[r2SCAN+rVV10] HfMo2Ti2S5Se5 [Cm, No. 8] (remark: doubtful: the cell and its end members may not have kept one structure): energy relative to the composition-weighted average of Hf3Ti2S5Se5 and Mo3Ti2S5Se5 in their Cm forms = 57.20 meV per atom